Calculated properties

Hf6TaIn5 [Cmmm, #65] was studied in DFT-r2SCAN, where its absorption cross section per particle volume (C_abs/V) for a small sphere immersed in water, 400 to 700 nm equals 13 μm²/μm³ and its absorption cross section per particle volume (C_abs/V) for a small sphere immersed in water, 700 to 1350 nm equals 5.4 μm²/μm³.